DFT results

r2SCAN+rVV10 predicts that the (001) face of Ag$_{2}$CdSnSe$_{2}$S$_{2}$ (space group P2$_{1}$) has a surface formation energy of 0.49 J m-2.
PBEsol gives MgCu$_{2}$SiSSe$_{3}$ (space group Cm) a calculated E$_{g}$ of 1.00 eV.
r2SCAN+rVV10 predicts that a film of Ru$_{5}$Si$_{3}$(010) (Pbam) on Cu$_{2}$MgSiSe$_{4}$(010) (Pmn2$_{1}$) has a shortest nearest-neighbor distance across the interface of 2.38 angstrom and an interface dipole barrier of -0.15 eV.
r2SCAN+rVV10 gives KTl$_{2}$CdCl$_{5}$ (space group Immm) a barycentre of the filled part of the Cd 4d band referenced to the valence band edge E$_{v}$ of -7.13 eV, a number of electrons in occupied 3p states per Cl atom of 5.6 and a barycentre of the filled part of the Cl 3p band referenced to the valence band edge E$_{v}$ of -1.81 eV.
r2SCAN+U gives Cu$_{2}$Mn$_{3}$O$_{8}$ (space group C2) an E_above_hull of 32 meV atom⁻¹ and a calculated density of 5.29 g cm⁻³. Experiment gives Cu2Mn3O8 (monoclinic, C2/m) a density of 5.23 g/cm³ (single crystal, directly measured density, not X-ray).
HSE06 predicts that NiInHfS$_{3}$ (space group P-1) has a calculated E$_{g}$^dir of 1.30 eV.
LDA gives a neutral N-on-Al antisite in AlBN$_{2}$ (space group P3m1) (vs. pure elements, 36 atoms/cell) (remark: doubtful: it includes the strain energy of another functional's geometry) a defect formation energy of 6.15 eV.
r2SCAN predicts that AuGe$_{2}$SiP$_{4}$ (space group Fmm2) has a modulus of elasticity in shear of 39.0 GPa, a modulus of elasticity in tension of 100 GPa, a Poisson's ratio ν of 0.29, a calculated density of 5.10 g cm⁻³, a bulk modulus of elasticity of 76.0 GPa and an A^U of 0.65.